Formula & Symmetry & Case & Method & Remark & Result \\
\hline
LaPtGe & P-6m2 & - & r²SCAN & - & electron occupation of the 5d subshell per lanthanum atom 1.9; band center ε_5d − E$_F$ of occupied La states -2.67 eV; electron occupation of the 4f subshell per lanthanum atom 0.2; band center ε_4f − E$_F$ of occupied La states -1.72 eV; electron occupation of the 5d subshell per platinum atom 9.0; band center ε_5d − E$_F$ of occupied Pt states -3.42 eV \\
NiSiF6 & P-31c & - & r2SCAN+U & - & Neel temperature 1.2 K; T$_{ord}$ (mean field) 1.6 K; Curie–Weiss temperature -0.68 K; magnon bandwidth W 0.47 meV; highest magnon speed 0.20 km/s; min. magnon speed 0.13 km/s \\
MgIr2Sn & P4/mmm & - & r²SCAN & - & plasma frequency 4.27 eV; √⟨v_F²⟩ 4.67 ×10⁵ m/s; interconnect figure of merit ρλ 17.8 ×10⁻¹⁶ Ω m²; lowest Drude plasma frequency 3.81 eV; ħω_p (max) 4.49 eV; figure of merit ρλ along the optimal transport axis 14.5 ×10⁻¹⁶ Ω m² \\
tetragonal Cs$_2$Rb$_2$OCl$_2$ & I4/mmm & - & HSE06 & - & computed band-gap energy 2.08 eV \\
monoclinic Cs$_6$SBr & C2/m & (010) surface plane & r2SCAN+rVV10 & - & work function 1.99 eV \\
orthorhombic MgMnO$_4$ & C222$_1$ & - & r2SCAN+U & - & reflectance trough wavelength 520 nm; reflectance at the dip 15 % \\
orthorhombic WMoRuIr & Pmmm & - & r²SCAN & - & elastic stiffness C11 503 GPa; elastic stiffness C12 254 GPa; elastic stiffness C13 254 GPa; elastic stiffness C22 454 GPa; elastic stiffness C23 273 GPa; elastic stiffness C33 447 GPa \\
cubic ScZnIn & F$\bar{4}$3m & - & SevenNet-l3i5 (machine-learned potential) & - & formation enthalpy -0.34 eV/atom \\
monoclinic LiMn$_5$Br$_{12}$ & C2/m & - & r2SCAN+U+rVV10 & - & magnetization 0.59 T; spin polarization at the Fermi level 100 % \\
Cs4RhO4 & I4/m & F substituting for O, 1 in 16 & HSE06 & not the ground state & substitution energy E$_{sub}$ -2.68 eV \\
cubic Pb$_2$MgWO$_6$ & - & n-type carriers & HSE06 with spin–orbit coupling & - & Seebeck coefficient at room temperature and a carrier concentration of 1e+18 cm⁻³ -581 μV K⁻¹; Seebeck coefficient at room temperature and a carrier concentration of 1e+19 cm⁻³ -385 μV K⁻¹; Seebeck coefficient at room temperature and a carrier concentration of 1e+20 cm⁻³ -204 μV K⁻¹; Seebeck coefficient at room temperature and a carrier concentration of 1e+21 cm⁻³ -81 μV K⁻¹ \\
hexagonal Nb$_4$SiC$_2$S & P$\bar{6}$m2 & - & r²SCAN & - & volume per atom 13.8 Å³ per atom \\